{"formula": "PtAuInBi", "sg": "Pmm2, No. 25", "xc": "DFT (r2SCAN)", "cell volume V [Å³]": 182.2, "number of formula units Z": 2}
{"formula": "Sn4Ge3Si5", "sg": "Cm, No. 8", "xc": "GFN1-xTB (tight binding)", "volume of the unit cell (Z = 2) [Å³]": 646.2}
{"formula": "TlSr2AlO5", "sg": "Ima2", "xc": "hybrid DFT (HSE06)", "unit cell volume [Å³]": 531.7, "number of formula units Z": 4}
{"formula": "Sc5Co2", "sg": "C2/c", "xc": "DFT (r2SCAN)", "cell volume (28 atoms) [Å³]": 549.9, "volume per atom [Å³]": 19.64}
{"formula": "Pb5S3Se2", "sg": "R-3m", "xc": "r2SCAN+rVV10", "unit cell volume (hexagonal axes) [Å³]": 818.2, "number of atoms in the cell": 30, "volume per atom [Å³]": 27.27}
{"formula": "VCoAl", "sg": "Cmcm, No. 63", "xc": "DFT-PBEsol", "volume of the conventional unit cell [Å³]": 142.6, "number of formula units Z": 4}
{"formula": "PtGe4", "sg": "Ccce, No. 68", "xc": "DFT (r2SCAN)", "conventional cell volume (20 atoms) [Å³]": 355.4}
{"formula": "NaErP2S6", "sg": "P-1", "xc": "DFT (r2SCAN)", "cell volume V [Å³]": 448.0, "number of formula units Z": 2}
{"formula": "Cs2MgSe2", "sg": "Ibam", "xc": "HSEsol", "volume of the unit cell [Å³]": 724.0, "number of formula units Z": 4, "volume per atom [Å³]": 36.20}
{"formula": "Cd4ZnSTe2Se2", "sg": "C2, No. 5", "xc": "DFT (r2SCAN)", "unit cell volume [Å³]": 1170, "number of formula units Z": 4}
{"formula": "Cs4K3NaBr8", "sg": "R-3m, No. 166", "xc": "r2SCAN+rVV10", "cell volume (hexagonal axes, 48 atoms) [Å³]": 1885}
{"formula": "RbCuGe2S5", "sg": "P222_1, No. 17", "xc": "r2SCAN+rVV10", "conventional cell volume (Z = 2) [Å³]": 393.7}